With DFT-r2SCAN, we obtain for γ-TiCu in P4/nmm a unit cell volume of 56.40 Å³ and a number of formula units Z of 2. With r²SCAN+rVV10, we obtain for CsS3 in P-1 a unit cell volume of 482.4 Å³, a number of atoms in the cell of 16 and a volume per atom of 30.15 Å³. With DFT-r2SCAN, we obtain for NiCu3 in R-3m a unit cell volume (hexagonal axes, 24 atoms) of 268.6 Å³. With DFT-HSE06, we obtain for V3Pt5 in Amm2 a unit cell volume (Z = 2) of 226.5 Å³ and a volume per atom of 14.16 Å³.